Simulation summary

Task: estimate the PET-OMat-S (machine-learned potential) result for NaSr2LaSe4 (space group P2/m).
Answer: conventional cell volume 239.7 Å³ and number of formula units Z 1